LiYSe2 (lithium yttrium selenide) (I41/amd) | MACE-MPA-0+D3(BJ) (machine-learned potential) | volume of the unit cell (16 atoms) 355.3 Å³
ScCuSnS3 (scandium copper tin sulfide) (Cmc21) | MACE-MPA-0 (machine-learned potential) | volume of the unit cell (Z = 4) 500.2 Å³
NbTi2SnS8 (niobium titanium tin sulfide) (P3m1) | rVV10 | volume of the unit cell 252.0 Å³ | number of formula units Z 1
Tl2ReBr6 (thallium rhenium bromide) (Fm-3m) | r²SCAN | volume of the unit cell (36 atoms) 1123 Å³